Simulation summary

Ta3O4N [P63/m] by PET-MAD, harmonic, at constant volume, on a structure that the potential relaxed and DFT didn't -> lattice specific heat C$_v$ at 298 K (harmonic phonons, ML potential) 149.6 J/(mol K)